DFT results

DFT-r2SCAN gives monoclinic Mg₃Si₄Sr₂ (space group C2/m, no. 12) a permittivity at 633 nm (ε1) of 11 and a permittivity at 633 nm (ε2) of 14.

DFT-r2SCAN predicts that La3Pd2Pt2Ge4 (space group Immm) has a permittivity at 633 nm (ε1) of 0.21 and a permittivity at 633 nm (ε2) of 9.4.

DFT-r2SCAN predicts that tetragonal NbTa₂Ti (space group P4/mmm, no. 123) has a permittivity at 633 nm (ε1) of -6.1 and a permittivity at 633 nm (ε2) of 8.6.

DFT-r2SCAN gives orthorhombic AlMgPd (space group Imma, no. 74) a permittivity at 633 nm (ε1) of -5.6 and a permittivity at 633 nm (ε2) of 19.

DFT-r2SCAN gives orthorhombic ordered Hf₁.₅Zr₁.₅In (space group Pmmm, no. 47) a permittivity at 633 nm (ε1) of -5.7 and a permittivity at 633 nm (ε2) of 22.

DFT-r2SCAN gives tetragonal BiIn₃Pd₄Sr₂ (space group P4̄m2, no. 115) a permittivity at 633 nm (ε1) of -13 and a permittivity at 633 nm (ε2) of 8.6.

DFT-r2SCAN predicts that monoclinic Ge₄Ni₂SnY₄ (space group C2/m, no. 12) has a permittivity at 633 nm (ε1) of 2.7 and a permittivity at 633 nm (ε2) of 21.

r2SCAN+rVV10 gives tetragonal AgSe₄Sn₃ (space group I4/mmm, no. 139) a permittivity at 633 nm (ε1) of 14 and a permittivity at 633 nm (ε2) of 25.